First-principles data

[r2SCAN shifted to the HSE06 gap] Sr2PtN2 (space group I4/mmm): refractive index at long wavelengths = 2.84, electronic permittivity = 8.08, refractive index at 589 nm = 4.24, birefringence at long wavelengths = 0.992, birefringence at 589 nm = 2.749
[Boltzmann equation in r2SCAN] gallium antimonate (space group I4_1md), temperature: 300: mean lattice thermal conductivity at 300 K by the Boltzmann equation in r2SCAN = 25.07 W/(m K), lattice thermal conductivity in its worst direction at 300 K by the Boltzmann equation in r2SCAN = 23.46 W/(m K), ratio of the best direction's lattice thermal conductivity to the worst's at 300 K by the Boltzmann equation in r2SCAN = 1.21, mean width of the phonons, as a share of their frequency, at 300 K by the Boltzmann equation in r2SCAN = 1.03 %, share of the lattice thermal conductivity that is tunnelling between modes at 300 K by the Boltzmann equation in r2SCAN = 2.23 %